Au2PbF8 [I422]
functional: DFT-HSE06
volume of the conventional unit cell (Z = 2): 386.8 Å³
volume per atom: 17.58 Å³

MnAg2Ge2O6 [Fdd2]
functional: PBE+U
volume of the conventional unit cell (88 atoms): 1395 Å³

Sn15AcLaBa15O48 [P1]
functional: B3LYP
volume of the conventional unit cell: 1188 Å³
number of formula units Z: 1

mitrofanovite Pt3Te4
functional: r2SCAN+D4
volume of the conventional unit cell (hexagonal axes): 499.8 Å³
number of atoms in the cell: 21

Cu2SrTe2 [P-3m1]
functional: DFT (LDA)
volume of the conventional unit cell: 118.1 Å³
number of formula units Z: 1
volume per atom: 23.63 Å³

SnSi9C2 [P3m1]
functional: r2SCAN+rVV10
volume of the conventional unit cell: 225.4 Å³
number of formula units Z: 1

Rh20As3P8 [P4/mmm]
functional: DFT-r2SCAN
volume of the conventional unit cell (Z = 1): 463.1 Å³

Ga2MnS4 [R3m]
functional: rev-vdW-DF2
volume of the conventional unit cell (hexagonal axes): 425.6 Å³
number of atoms in the cell: 21

BiAu3Se4 [C2/m]
functional: HISS
volume of the conventional unit cell: 380.8 Å³
number of atoms in the cell: 16

RuMg2SrH8 [P-3m1]
functional: DFT-r2SCAN
volume of the conventional unit cell: 122.5 Å³
number of atoms in the cell: 12

SnCdS2 [C2/m]
functional: HSEsol
volume of the conventional unit cell (16 atoms): 347.2 Å³
volume per atom: 21.70 Å³

CuNiZn2 [P4/mmm]
functional: DFT (LDA)
volume of the conventional unit cell: 46.36 Å³
number of atoms in the cell: 4
volume per atom: 11.59 Å³

HfTiGe2 [Pmma]
functional: MACE-MPA-0 (machine-learned potential)
volume of the conventional unit cell (8 atoms): 140.5 Å³

Ge4Se3Te [Pm]
functional: r2SCAN+rVV10
volume of the conventional unit cell: 198.9 Å³
number of atoms in the cell: 8
volume per atom: 24.86 Å³

Ga2CuZr2 [C2/m]
functional: DFT-r2SCAN
volume of the conventional unit cell: 350.0 Å³
number of atoms in the cell: 20

Al3Ni2Ti [P4/mmm]
functional: DFT-r2SCAN
volume of the conventional unit cell (6 atoms): 78.89 Å³
volume per atom: 13.15 Å³

ScZnCsS3 [Cmcm]
functional: DFT-PBEsol
volume of the conventional unit cell: 579.1 Å³
number of formula units Z: 4

Mo3Sc2Ge4 [Pnma]
functional: DFT-r2SCAN
volume of the conventional unit cell: 592.9 Å³
number of formula units Z: 4

AlAgAu2 [Cmmm]
functional: DFT-PBEsol
volume of the conventional unit cell: 131.5 Å³
number of atoms in the cell: 8
volume per atom: 16.44 Å³

Sc6Lu2SbAs7 [Imm2]
functional: DFT-PBEsol
volume of the conventional unit cell (32 atoms): 671.9 Å³

SnMgO2 [P4mm]
functional: PBEsol+D3
volume of the conventional unit cell (12 atoms): 196.2 Å³

NpIn2RbBr6 [R3]
functional: r2SCAN+U
volume of the conventional unit cell (hexagonal axes): 1230 Å³
number of formula units Z: 3
volume per atom: 41.01 Å³

ZnLu6GeC2 [P4/mmm]
functional: DFT-PBEsol
volume of the conventional unit cell: 201.4 Å³
number of atoms in the cell: 10

pyrite-type PtSb2
functional: DFT-PBEsol
volume of the conventional unit cell (12 atoms): 269.8 Å³

Ti2N2O [Cmc21]
functional: DFT-r2SCAN
volume of the conventional unit cell: 327.1 Å³
number of atoms in the cell: 20
volume per atom: 16.35 Å³

Mo2N [I41/amd]
functional: MACE-MPA-0 (machine-learned potential)
volume of the conventional unit cell: 147.5 Å³
number of formula units Z: 4

CO2 [R-3m]
functional: HSE06+D3
remark: doubtful: two programs disagree under rVV10
volume of the conventional unit cell (hexagonal axes): 138.9 Å³
number of formula units Z: 3

SnNiCo [P3m1]
functional: DFT-PBE
remark: doubtful
volume of the conventional unit cell (6 atoms): 84.80 Å³
volume per atom: 14.13 Å³

ScAgS2 [P-4m2]
functional: CAM-B3LYP
volume of the conventional unit cell: 99.19 Å³
number of atoms in the cell: 4
volume per atom: 24.80 Å³

Rh3Ba8O [R-3m]
functional: r2SCAN+rVV10
volume of the conventional unit cell (hexagonal axes, 36 atoms): 1425 Å³

HgCdSeTe [Amm2]
functional: SevenNet-l3i5 (machine-learned potential)
remark: doubtful: it relaxed to a cell whose proportions differ from the given one's by over 8%
volume of the conventional unit cell: 234.3 Å³
number of formula units Z: 2
volume per atom: 29.29 Å³

PdCs2ClF3 [Amm2]
functional: r2SCAN+rVV10
volume of the conventional unit cell: 349.6 Å³
number of atoms in the cell: 14